First-principles data

r2SCAN+SOC gives Mg4IrCu2 (space group No. 166) a unit cell volume (hexagonal axes, Z = 3) of 353.1 Å³.

MACE-MPA-0 (machine-learned potential) gives IrCoSi2 (space group No. 4) a unit-cell volume (Z = 2) of 96.91 Å³.

PBEsol predicts that Li2MnNb3O8 (space group R3m) has a volume of the unit cell (hexagonal axes) of 474.8 Å³, a number of atoms in the cell of 42 and a volume per atom of 11.30 Å³.

r2SCAN+D3(BJ) gives CdGeSeTe (space group P3m1) a volume of the unit cell (Z = 2) of 236.7 Å³.

r2SCAN gives Ti3Al (space group P63/mmc) a cell volume V of 132.5 Å³, a number of formula units Z of 2 and a volume per atom of 16.56 Å³.

r2SCAN predicts that double perovskite Ba2DyReO6 has a conventional cell volume (Z = 4) of 588.8 Å³ and a volume per atom of 14.72 Å³.

MACE-MPA-0 (machine-learned potential) gives FeCo2Ir2ZnGa2 (space group Imma) a unit cell volume of 417.0 Å³, a number of atoms in the cell of 32 and a volume per atom of 13.03 Å³.

LDA gives Ti5Mo4Al (space group No. 123) a unit cell volume (Z = 1) of 150.6 Å³.

EAM (force field) gives Pd3CuAg2 (space group P-3m1) a volume of the conventional unit cell of 91.59 Å³ and a number of atoms in the cell of 6.

HSE06 gives CdHg2Zn2S5 (space group No. 160) a cell volume V (hexagonal axes) of 702.0 Å³, a number of atoms in the cell of 30 and a volume per atom of 23.40 Å³.

optB88-vdW gives delta-Al3Ni2 (space group No. 164) a cell volume of 69.02 Å³ and a number of atoms in the cell of 5.

r2SCAN predicts that SrAu2GeS2Se2 (space group No. 5) (remark: doubtful: it relaxed to a cell whose proportions differ from the given one's by over 8%) has a volume of the conventional unit cell of 424.6 Å³, a number of formula units Z of 2 and a volume per atom of 26.53 Å³.

PBEsol gives Cs4Sn2Cl4IBr3 (space group No. 38) a unit cell volume of 1098 Å³ and a number of formula units Z of 2.

PBE gives rutile GeO2 (space group P42/mnm) a unit cell volume (Z = 2) of 58.52 Å³.

r2SCAN predicts that KLi2PO3S (space group No. 8) has a cell volume of 227.1 Å³, a number of formula units Z of 2 and a volume per atom of 14.19 Å³.

r2SCAN gives magnesium sulfite (space group No. 62) a cell volume V (20 atoms) of 216.0 Å³.